We ran DFT-r2SCAN on Ba4SrAg2 (P21/m) and found that its net magnetic moment is 0.59 μB per formula unit. We ran DFT-r2SCAN on Hf4 O16 Ti1 Zr3 (#1) and found that its net magnetic moment is 0.00 μB per formula unit. When Al3 Ba4 Pd2 (#12) is calculated with DFT-r2SCAN, the net magnetic moment is 0.00 μB per formula unit. We ran DFT-r2SCAN on C1 Mn3 Pt1 (#115) and found that its net magnetic moment is 0.00 μB per formula unit. When Ba5 Mg2 O11 Th2 (#139) is calculated with DFT-r2SCAN, the net magnetic moment is 0.00 μB per formula unit. We ran DFT-HSE06 on Ag2 Co3 Cu1 Ni6 Sn4 (#8) (remark: another spin order may be lower) and found that its net magnetic moment is 6.13 μB per formula unit. When Mn1 Pa1 Rb1 Se4 (#11) is calculated with r²SCAN+rVV10, the net magnetic moment is 0.00 μB per formula unit. When B2 Ba2 O6 Sr1 (#12) is calculated with DFT-r2SCAN, the net magnetic moment is 0.00 μB per formula unit. When As1 Cr1 Cs2 F6 In1 Mn1 (#4) is calculated with r²SCANh, the net magnetic moment is 0.00 μB per formula unit. We ran DFT-r2SCAN on Ni1 P1 V1 (#129) and found that its net magnetic moment is 0.00 μB per formula unit. When Ge5 La3 (#190) is calculated with DFT-r2SCAN, the net magnetic moment is 0.00 μB per formula unit. We ran DFT-r2SCAN on C3 Ta7 (#164) and found that its net magnetic moment is 0.00 μB per formula unit.